Simulation summary

Within r²SCAN, BiNa3O3 (I-43m, cubic) is found to have a magnetic moment of 0.00 μB/formula unit.